Simulation summary

[MACE-MPA-0 (machine-learned potential)] CuSn4 (Ccce, no. 68): lowest ω_opt(Γ) (< 0 if imaginary) = 24.08 cm-1
[r2SCAN] Nb3CoAl3Si2 (P-62m, no. 189): reflectivity (450 nm) = 45 %, reflectivity (550 nm) = 57 %, reflectivity (633 nm) = 65 %, reflectivity (650 nm) = 64 %
[r2SCAN] BaLaMg2In2 (P-3m1, no. 164): unscreened free-carrier plasma energy ħω_p = 2.52 eV, smallest principal Drude plasma energy ħω_p = 1.43 eV, lowest bulk plasmon energy = 10.41 eV, percentage of solar radiation absorbed by an opaque slab = 46 %, daylight transmission at 10 nm thickness = 26 %, width of the energy range where the principal components of Re ε differ in sign = 0.00 eV
[PBEsol] Fr2Rb6Te3Se (Fmm2): compression modulus = 13 GPa